## LaIrGe (space group I41md), element: Ge
r2SCAN, harmonic results
square root of the one-axis MSD of germanium atoms at 298 K calculated with the r²SCAN functional: 0.093 Å